Within r²SCAN+U, scaled to measurement, ZnSbO$_{2}$Cl (P2$_{1}$/m) is found to have a r²SCAN+U emission energy E$_{em}$ of Mn²⁺ of 1.85 eV.

Cs$_{2}$CaCl$_{4}$ (I4/mmm) was studied in r²SCAN+U, scaled to measurement, where its r²SCAN+U emission energy E$_{em}$ of Mn²⁺ equals 2.11 eV.

perovskite potassium zinc trifluoride (Pm$\bar{3}$m) was studied in r²SCAN+U, scaled to measurement, where its r²SCAN+U emission energy E$_{em}$ of Mn²⁺ equals 2.07 eV.

CaNbO$_{4}$ (P2$_{1}$/c) was studied in r²SCAN+U, scaled to measurement, where its r²SCAN+U emission energy E$_{em}$ of Mn²⁺ equals 1.56 eV.